Simulation summary

NaScI₃ (P6̄c2, #188)
functional: r2SCAN+rVV10
highest plasma frequency ωp in any direction: 3.05 eV
plasma frequency anisotropy ωp,max/ωp,mid: 3.9

Zr₃Ge (I4̄2m, #121)
functional: r2SCAN+rVV10
highest plasma frequency ωp in any direction: 2.03 eV
plasma frequency anisotropy ωp,max/ωp,mid: 1.3

WTe₂Br (Pmmn, #59)
functional: r2SCAN+rVV10
highest plasma frequency ωp in any direction: 4.19 eV
plasma frequency anisotropy ωp,max/ωp,mid: 2.0

La₃Ac₃B₂N₇ (Cm, #8)
functional: r2SCAN+rVV10
highest plasma frequency ωp in any direction: 2.38 eV
plasma frequency anisotropy ωp,max/ωp,mid: 1.6